According to the study of adsorption in HSE06 (starting from r2SCAN's structures), the (110) surface of MgZr2Cu (space group P4/mmm) has a hybrid-DFT (HSE06) adsorption energy for *S of -3.60 eV.